* Zn2SiO4 (space group Pbca): an estimate of the branch point (r2SCAN) E_CNL − E_V 3.32 eV